PBE predicts that CoPt2ZrSi4 (space group Pm, No. 6) has a conventional cell volume (8 atoms) of 120.6 Å³ and a volume per atom of 15.07 Å³.
r2SCAN predicts that InRu6Ta5 (space group P2/m, No. 10) has a conventional cell volume of 189.7 Å³ and a number of formula units Z of 1.